Crystal  Space group  Theory  Remark  Result
HfTi2Au9  P-3m1, No. 164  optB88-vdW  another spin order may be lower  total magnetic moment per formula unit 3.86 Bohr magnetons
FePt6  Immm, No. 71  r2SCAN  another spin order may be lower  total moment μ_tot 4.67 μB per formula unit
Hg2IBr  I4mm, No. 107  rev-vdW-DF2  -  net moment per formula unit 0.00 μB
delafossite CuFeO2  R-3m  r2SCAN+U  -  total magnetic moment 0.00 μB per formula unit
Li5CoCl8  Immm, No. 71  PBE+U  -  total spin moment 2.00 μB per formula unit
Ga2HfTaN5  P63mc, No. 186  r2SCAN  -  total spin moment 0.00 μB per formula unit
SbTe5  C2, No. 5  r2SCAN+D4  -  total spin moment 0.00 μB per formula unit
ScVTe4  P-6m2, No. 187  PBE+D3(BJ)  another spin order may be lower  net magnetic moment 0.93 μB per formula unit
Ni2Pd5  C2/c, No. 15  r2SCAN  -  total spin moment per formula unit 3.53 μB
BaCo2B2O6  I4/mcm, No. 140  PBE+U  -  net magnetic moment 0.00 μB per formula unit
CaY2ZrO6  R3, No. 146  PBEsol  -  total spin moment 0.00 μB/formula unit
Sr2Bi2O2Se3  C2/m, No. 12  r2SCAN  -  magnetic moment per formula unit 0.00 μB
CaPdH2  P4/mmm, No. 123  r2SCAN  -  net moment per formula unit 0.00 μB
VAu3  Pm-3m  r2SCAN+SOC  other calculations of this phase find no net moment  net moment per formula unit 3.55 μB
CrWO6  P21/c, No. 14  HSE06  -  net magnetic moment 0.00 μB per formula unit
Ti3Cr4C7  R-3m, No. 166  PBEsol  -  magnetic moment 0.00 μB per formula unit
CsLi2PSe4  I-42m, No. 121  r2SCAN+rVV10  -  total spin moment 0.00 μB per formula unit
Sc3Zr3MnSb2  P-62m, No. 189  TM  other calculations of this phase find no net moment  total magnetic moment 1.90 μB/formula unit
FePt3  I4/mmm, No. 139  PBEsol+SOC  -  total magnetic moment per formula unit 3.77 Bohr magnetons
Li3ScS3  P63mc, No. 186  r2SCAN  -  total magnetic moment per formula unit 0.00 μB
Na11Au9  R-3m, No. 166  r2SCAN  -  total spin moment 0.00 μB per formula unit
Pr5GeSi2  I4/mcm  r2SCAN  4f moments left out  total magnetic moment per formula unit 0.97 Bohr magnetons
Ga3S7  P21, No. 4  r2SCAN+rVV10  -  magnetic moment 0.00 μB per formula unit
La2OsPtAl2  Pmc21, No. 26  r2SCAN  -  net moment 0.00 μB/formula unit
TlSr2MnO5  P4/mmm, No. 123  r2SCAN+U  -  net magnetic moment 0.00 μB/formula unit
ScMnZn  P4122, No. 91  r2SCAN  -  total magnetic moment per formula unit 0.00 Bohr magnetons
SiO2  Pmn21, No. 31  r2SCAN+rVV10  -  total magnetic moment per formula unit 0.00 Bohr magnetons
BaAl2Se4  Cccm, No. 66  r2SCAN  -  net moment 0.00 μB/formula unit
Sc6MnZnN2  R32, No. 155  MVS  another spin order may be lower  magnetic moment 4.56 μB per formula unit
MnCo4Ga3  R-3m  HISS  other calculations of this phase find no net moment  magnetic moment per formula unit 11.44 μB
MoRe3O8  P1, No. 1  r2SCAN  the magnetic order is undecided  total magnetic moment per formula unit 1.34 μB
TiNbO4  P-4m2, No. 115  PBE  another spin order may be lower  net magnetic moment 0.94 μB per formula unit